{"compound": "Sc on InAlAs2(110)", "method": "r2SCAN with HSE06 band edges", "remark": "this method failed a lab check: a barrier's change between two contacts on one III–V crystal; this method failed a lab check: a barrier's change between two nitrides or other such compounds on Si or Ge", "n-SBH [eV]": 0.33, "p-SBH [eV]": 1.03}
{"compound": "CsCrUS4", "space_group": "P-1", "method": "r2SCAN+rVV10", "average volume per atom [A^3/atom]": 27.2}
{"compound": "CsAgSiO3", "space_group": "C2/m", "method": "r2SCAN", "hole effective mass along b [m_e]": 0.47, "valence-band hole effective mass at an angle of 20° to the reciprocal axis c* [m_e]": 14}
{"compound": "Mn-Co-Al compound MnCo2Al", "space_group": "P4/mmm", "method": "PBEsol+DMFT", "largest local d moment surviving at long times in the paramagnet [μB]": 3.281, "largest instantaneous d-electron local moment [μB]": 3.493}
{"compound": "Y3CmV4O16", "space_group": "C222", "method": "r2SCAN", "magnitude of the Cm spin magnetic moment with spin-orbit coupling [μB]": 6.23, "net spin magnetic moment including spin–orbit interaction [μB per formula unit]": 6.83}
{"compound": "4H-SiC with an a-Sc0.8Sm0.2O0.91N0.39 overlayer", "method": "r2SCAN with hybrid band edges", "remark": "a learned potential made the glass; this method failed a lab check: barrier for electrons; 4f levels left out", "conduction-band offset ΔE_c (insulator minus the semiconductor) [eV]": 0.104}
{"compound": "AmBrF", "space_group": "P4/nmm", "method": "HSE06", "calculated smallest direct gap [eV]": 2.51}
{"compound": "Ag2CuSnTe4 (silver copper tin telluride)", "space_group": "Ama2", "method": "PET-OMat-S (machine-learned potential)", "bulk modulus K [GPa]": 41}